Calculated properties

niobium gallium carbide MAX phase by the RPA on formation and cohesion (on r2SCAN's orbitals) -> cohesive energy by the RPA 6.56 eV per atom, formation energy by the RPA -0.626 eV per atom
Ruddlesden-Popper Sr$_2$MnO$_4$ by the RPA on formation and cohesion (on r2SCAN's orbitals) -> cohesive energy by the RPA 4.92 eV per atom
orthorhombic Al$_5$P$_3$Se$_3$ (Pmm2) by the RPA on formation and cohesion (on r2SCAN's orbitals) -> cohesive energy by the RPA 3.96 eV per atom, formation energy by the RPA -0.93 eV per atom
rhombohedral Ti$_2$Ni$_2$Be$_{15}$ (R$\bar{3}$m) by the RPA on formation and cohesion (on r2SCAN's orbitals) -> cohesive energy by the RPA 3.69 eV per atom
PbMnF6 (Fm-3m) by the RPA on formation and cohesion (on r2SCAN's orbitals) -> cohesive energy by the RPA 3.63 eV per atom
cubic BaTaO$_3$ (Pm$\bar{3}$m) by the RPA on formation and cohesion (on r2SCAN's orbitals) -> cohesive energy by the RPA 6.56 eV per atom, formation energy by the RPA -3.11 eV per atom
trigonal dititanium nitride (Ti$_2$N) (P$\bar{3}$1m) by the RPA on formation and cohesion (on r2SCAN's orbitals) -> cohesive energy by the RPA 5.91 eV per atom